Simulation summary

| compound | space group | functional | result |
|---|---|---|---|
| Ti3Mo2 | R-3m | GGA-PBEsol | volume of the conventional unit cell (hexagonal axes, Z = 3) 235.7 Å³ |
| CrAg8 | I4/mmm | HSE | volume of the conventional unit cell 318.4 Å³; number of formula units Z 2 |